With DFT (PBEsol), we obtain for Al₃PAs₂ [Cc, monoclinic] a volume of the unit cell of 529.4 Å³ and a number of atoms in the cell of 24.
With r2SCAN meta-GGA, we obtain for La₂RhSi₃ [P6/mmm, hexagonal] a volume of the unit cell of 260.3 Å³ and a number of atoms in the cell of 12.
With DFT (PBE), we obtain for LiNbS₃ [C2/m, monoclinic] a volume of the unit cell of 402.9 Å³, a number of formula units Z of 4 and a volume per atom of 20.15 Å³.
Calculations on IrSn₂ [Fm3̄m, cubic] with RPBE yield a volume of the unit cell of 271.8 Å³ and a number of formula units Z of 4.